First-principles data

Q: What does HSE06 give for TiBi2O5 (space group No. 36)?
A: The magnetic moment is 0.00 μB per formula unit.